DFT results

Cs2SnGeI6 (R3m) by PET-MAD-S 1.6 (machine-learned potential) => unit cell volume (hexagonal axes) 2763 Å³, number of formula units Z 6
TiMo (R-3m) by SevenNet-0 (machine-learned potential) (remark: doubtful: it relaxed to a cell whose proportions differ from the given one's by over 8%) => unit cell volume (hexagonal axes) 100.0 Å³, number of atoms in the cell 6